SCAN predicts that As2Ir2Sr (space group I4/mmm) has a conventional cell volume (Z = 2) of 196.9 Å³. DFT-HSE06 predicts that CoRh4 (space group I4/m) has a conventional cell volume of 134.6 Å³ and a number of formula units Z of 2. DFT-HSE06 predicts that In4Pt (space group Im-3m) has a conventional cell volume of 251.6 Å³ and a number of formula units Z of 2. DFT-r2SCAN predicts that Rh5AuBe4 (space group P4/mmm) has a conventional cell volume (Z = 1) of 115.9 Å³.